Ba2IrPdN (space group P4/mmm) | r2SCAN+rVV10 | B_0 74 GPa
GeSbO3(AsO4) (space group P-1) | r2SCAN+rVV10 | mass per unit volume 4.49 g/cm³ | cohesion energy 4.52 eV per atom
YPdAuSi2 (space group I-4m2) | r²SCAN (remark: metallic, and in good metals electrons carry most of the heat) | electronic contribution to the thermal conductivity at room temperature (Wiedemann–Franz law) 57 W/m-K | bulk/shear modulus ratio 2.37 | speed of longitudinal sound waves 5.03 km/s | v_t 2.61 km/s | mean acoustic wave velocity 2.92 km/s | Debye temp. 335 K | lower limit of lattice thermal conductivity 0.84 W/m-K
high-pressure clinoenstatite (MgSiO3) | r²SCAN | Frohlich constant for electrons 1.87 | e⁻ polaron binding energy 164 meV | polaron mass for electrons 0.61 m₀ | hole Fröhlich coupling constant 5.42 | hole polaron stabilization energy 510 meV | ⟨ħω_LO⟩ 86 meV
Rb2AgBi (space group Cmcm) | r2SCAN with spin–orbit coupling | spin-splitting energy ΔE (VB) 0.00 meV | spin-splitting coefficient α_VB 0.00 eV Å | spin splitting of the conduction band 0.00 meV | spin-splitting strength α in the conduction band 0.00 eV Å
Pd2VSe4 (space group Pbam) | r²SCAN | formation energy per atom -0.51 eV per atom
Nd2Ga7 (space group Fm-3m) | Meep, on r2SCAN | ER of the wire-grid polarizer (WGP) at 365 nm 30.5 dB | TM transmittance of the wire-grid polarizer at 365 nm 72 %
iridarsenite (IrAs2) (space group P21/c) | r²SCAN | largest phonon frequency in the Brillouin zone 318 cm-1 | arithmetic mean of the phonon frequencies 201 cm-1 | θ_D (from mean phonon frequency) 385 K | maximum phonon gap 0 cm-1 | zero-point vibrational energy (ZPVE) 37.3 meV atom⁻¹ | isochoric specific heat capacity (298 K) 0.201 kJ/(kg K)
NaKMg2BiSb (space group Aem2) | optPBE-vdW | m_e* 0.08 m₀
Cs3Na3MgBr8 (space group R-3m) | r2SCAN+rVV10 shifted to the HSE06 gap | static refractive index n(0) 1.67 | optical dielectric constant 2.78 | n at 589 nm 1.69 | Δn (long-wavelength limit) 0.024 | birefringence Δn at 589 nm 0.027 | V-number 37
Bi4B6O15 (space group C2/c) | r²SCAN | Bader volume averaged over Bi sites 17.0 Å³ | Bader volume averaged over B sites 1.2 Å³ | Bader volume averaged over O sites 12.2 Å³
In2S3 (space group P61) | r2SCAN and r2SCAN+rVV10 | optical dielectric constant 5.50 | ionic permittivity 4.58 | refractive index n 2.35 | n_max − n_min 0.012 | normal-incidence reflectivity from ε_∞ 0.162 | electronic polarizability 18.4 Å³ per formula unit [lab value: In2S3 (I41/amd): electronic permittivity = 6.5; In2S3 (γ, P-3m1): refractive index = 3.06 (300 K, As-doped)]
TiNb6Mn2 (space group C2/m) | r²SCAN | partial DOS of Ti 3d states at E_F per eV and Ti atom 1.20 | partial DOS of Nb 4d states at E_F per eV and Nb atom 0.81 | partial DOS of Mn 3d states at E_F per eV and Mn atom 0.77
Rh5Ni (space group P4/mmm), uniaxial [001] strain of +1% | HSE06 | electronic DOS in a window of about ±0.2 eV centered on the Fermi energy 0.847 states/eV per atom | ΔE vs. the undeformed cell 1.225 meV atom⁻¹ | σ (uniaxial, tension positive) 2.848 GPa
BaPd2Ag3 (space group P6/mmm) | r²SCAN | B_0 82 GPa
Np3(SH)S5 (space group Cmc21) | r²SCAN | partial DOS of Np 6d states at E_F per eV and Np atom 0.061 | partial DOS of Np 5f states at E_F per eV and Np atom 1.01 | partial DOS of H 1s states at E_F per eV and H atom 0.005 | partial DOS of S 3p states at E_F per eV and S atom 0.12
Sc2MgAg (space group Fm-3m) | r²SCAN | imaginary part of the interband dielectric function at 3 eV 8.7 | imaginary part of the interband dielectric function at 5 eV 7.7
PrIrGe (space group Pnma) | r²SCAN | rigidity modulus 50.3 GPa | Young's modulus E 132 GPa | negative ratio of transverse to axial strain 0.31 | mass per unit volume 11.1 g/cm³ | bulk modulus 115 GPa | universal anisotropy index A^U 1.3
YInGa2N4 (space group P3m1) | r²SCAN | harmonic mean of the directional hole effective masses 0.689 m₀
SrLaFeSnO6 (space group Pc) | r2SCAN+U | per-axis rms displacement of Sr atoms from equilibrium at 298 K 0.080 Å | per-axis rms displacement of La atoms from equilibrium at 298 K 0.074 Å | per-axis rms displacement of Fe atoms from equilibrium at 298 K 0.063 Å | per-axis rms displacement of Sn atoms from equilibrium at 298 K 0.055 Å | per-axis rms displacement of O atoms from equilibrium at 298 K 0.085 Å
Gd2Sc2O (space group P4/mmm), 8 GPa | MACE-MPA-0 (machine-learned potential) | V/N 20.3 Å3/atom
MgSiP2 (space group Pna21), hole transport | HSE06 with spin–orbit coupling | maximum power factor per unit relaxation time (PF/τ) at room temperature 11 ×10¹⁰ W/(m K² s) | maximum power factor per unit relaxation time (PF/τ) at 600 K 28 ×10¹⁰ W/(m K² s) | maximum power factor per unit relaxation time (PF/τ) at 900 K 40 ×10¹⁰ W/(m K² s)
perovskite TmVO3 | r2SCAN+U | isochoric specific heat capacity (298 K) 0.359 kJ/(kg K)
AlAs/AlAsSb (Sb fraction 0.125) heterojunction grown on AlAs(001) | HSE06 with spin–orbit coupling | conduction band offset E_c(AlAs0.875Sb0.125) − E_c(AlAs) -0.0481 eV | valence band offset E_v(AlAs) − E_v(AlAs0.875Sb0.125) -0.298 eV | calculated E_g(AlAs) 1.99 eV | calculated E_g(AlAs0.875Sb0.125) 1.65 eV
La2ScAl (space group P4mm) | r²SCAN | ω_p 3.02 eV | rms band velocity at the Fermi level 3.46 ×10⁵ m/s | λ × ρ_0 21.8 ×10⁻¹⁶ Ω m² | minimum plasma energy ħω_p 1.28 eV | largest principal plasma frequency 3.59 eV | ρλ product along the best axis 15.9 ×10⁻¹⁶ Ω m²
orthorhombic SrNbO3 (100)/monoclinic YTaO4 (001) junction | r2SCAN+rVV10 (remark: this method failed a lab check: work of separation) | separation work 1.90 J/m2
La3YO6 (space group R-3), lanthanum-on-yttrium antisite defect, Wyckoff position 3b at (0, 0, 0.5) | r2SCAN with HSE06 band edges | number of unpaired electrons (q = 0) 0.00 | number of unpaired electrons (q = -1) 1
NaMnTiS4 (space group P2/m) | r²SCAN | 3d orbital population per Mn atom (occupied states) 5.2 | manganese 3d band centre (filled states only, Fermi level at zero) -3.67 eV | 3d orbital population per Ti atom (occupied states) 2.6 | 3p orbital population per S atom (occupied states) 4.8 | sulfur 3p band centre (filled states only, Fermi level at zero) -3.38 eV
BaAgF6 (space group P-1) | HSE06 | maximum magnitude of the atomic-sphere moment μ(Ag) 0.38 μ_B | maximum magnitude of the atomic-sphere moment μ(F) 0.23 μ_B
scheelite-type KReO4, temp. 300 K | r²SCAN | c-axis κ_ph within one 100 nm crystallite 0.87 W/m-K
SrAu4S3 (space group P21/m) | r2SCAN+rVV10 | magnetization M 0.00 Bohr magnetons per atom
Y2PtAl6Ge4 (space group R-3m) | r²SCAN | ω_p 3.78 eV | rms band velocity at the Fermi level 7.43 ×10⁵ m/s | λ × ρ_0 26.9 ×10⁻¹⁶ Ω m² | minimum plasma energy ħω_p 1.70 eV | largest principal plasma frequency 4.47 eV | ρλ product along the best axis 19.5 ×10⁻¹⁶ Ω m²